Simulation summary

SrHf2O5 (No. 38) by a switching path (energies and Berry phases in r²SCAN) -> ideal switching field 9.6 MV/cm